Computed values

KClO$_{2}$ [Cmcm]
functional: r²SCAN
effective electron mass in the a direction: 0.84 m₀
effective mass of electrons along the crystallographic b axis: 0.86 m₀
electron effective mass along the c axis: 5.5 m₀